Simulation summary

Co3Al2Ge2 (Immm) by PET-OMat-S (machine-learned potential) (remark: without LO-TO splitting) → ω_max(Γ) 371 1/cm
NbLiO2 (R3m) by HSE06 → theoretical energy gap 2.45 eV
PdPtRhSc (Pmmm) by PBEsol → lowest zone-centre optic mode frequency (negative when imaginary) 129.5 1/cm, electron-phonon mass enhancement parameter λ 0.370, electronic MFP λe (T = 300 K) 5.566 nm
C16H12Br2N4Zn (P-1) by r2SCAN+rVV10 → energy above the ground-state hull 266 meV per atom, E_coh 5.04 eV per atom, ρ_calc 2.02 g/cc
CaPt3P (P4mm) by PBEsol → lowest zone-centre optic mode frequency (negative when imaginary) 82.88 1/cm, phonon-limited basal-plane resistivity at 300 K 33.43 μΩ-cm, ρph(300 K) along c 15.26 μΩ-cm, electron-phonon mass enhancement parameter λ 0.617, electronic MFP λe (T = 300 K) 6.295 nm
CdTe (P6422), Ag at the Cd position (Ag(Cd)), in the growth limit that most favours this defect by r2SCAN+rVV10 with HSE06 band edges → defect formation enthalpy with the Fermi energy at midgap 0.30 eV
NiGd6Te2 (P-62m) by r2SCAN+rVV10 → density of states at the Fermi level with spin-orbit coupling 0.63 per eV per atom
BiHgCs2H (P21/m) by r2SCAN+rVV10 → formation energy per atom -0.38 eV per atom
Si0.6Al0.4O1.54N0.17 gate dielectric on GaN by r2SCAN with hybrid band edges (remark: a learned potential made the glass; this method failed a lab check: barrier for electrons) → electron barrier height 3.93 eV
Ni2GeSb (P-6m2) by PET-OMat-S (machine-learned potential) → lowest zone-centre optic mode frequency (negative when imaginary) 143.7 1/cm
LaSc2Ga4 (Immm), (100) surface, 8.1 Å film by HSE03 → workfunction 3.66 eV
Y3Cu2Sn4 (C2/m) by r²SCAN → Vzz(Cu) 1.60 ×10²¹ V/m², ηQ(Cu) 0.05, magnitude of the Cu quadrupole coupling constant 8.51 MHz, highest Cu NQR frequency 4.26 MHz
TiTa3W4 (Immm) by r²SCAN → single-crystal elastic constant C11 351 GPa, single-crystal elastic constant C12 200 GPa, single-crystal elastic constant C13 178 GPa, single-crystal elastic constant C22 335 GPa, single-crystal elastic constant C23 183 GPa, single-crystal elastic constant C33 335 GPa
MoN (P63/mmc), dilute Ba solute on Mo's site by r²SCAN → heat of solution ΔH_sol at the solubility limit 5.82 eV, volume change 16.6 Å³ per solute atom
C14H14Cu2I2N4 (C2/c) by r2SCAN+rVV10 → single-crystal elastic constant C11 21.3 GPa, single-crystal elastic constant C12 11.5 GPa, single-crystal elastic constant C13 12.5 GPa, single-crystal elastic constant C22 20.6 GPa, single-crystal elastic constant C23 9.5 GPa, single-crystal elastic constant C33 20.7 GPa
Y2S2Se (C2/m) by MACE-MPA-0+D3(BJ) (machine-learned potential) → formation energy per atom -2.10 eV per atom